SCAN gives Bi2I4O13 (P212121) a volume of the unit cell of 1199 Å³ and a number of atoms in the cell of 76.

r2SCAN+D3(BJ) predicts that Lu2Ga2SiGe3O14 (C2/m) has a volume of the unit cell of 432.6 Å³, a number of formula units Z of 2 and a volume per atom of 9.832 Å³.

PET-OMat-S (machine-learned potential) predicts that Sc2Co2Zn (Immm) has a volume of the unit cell (10 atoms) of 157.6 Å³.

r2SCAN gives LiMg2OsH5 (Cmc21) a volume of the unit cell of 418.7 Å³, a number of formula units Z of 4 and a volume per atom of 11.63 Å³.

LDA gives CaMgSiCO6 (R3) a volume of the unit cell (hexagonal axes, Z = 3) of 334.1 Å³.

PET-OMat-S (machine-learned potential) predicts that LaHgGa (P63/mmc) has a volume of the unit cell of 154.1 Å³, a number of formula units Z of 2 and a volume per atom of 25.68 Å³.

B3LYP predicts that alpha-WB (I41/amd) has a volume of the unit cell (16 atoms) of 169.0 Å³.

rVV10 gives RhPI2 (P3m1) a volume of the unit cell (Z = 1) of 106.9 Å³.